{"formula": "ordered Hf0.5Ti1.5Al", "sg": "P-3m1", "case": "vanadium dopant on a Hf site, substitution level 1/6", "xc": "N12", "remark": "doubtful: it includes the strain energy of another functional's geometry", "ΔE_sub [eV]": 0.6}
{"formula": "L21 NbRu2Al", "case": "vanadium dopant on a Ru site, substitution level 1/16", "xc": "PET-OMat-S (machine-learned potential)", "ΔE_sub [eV]": 1.3}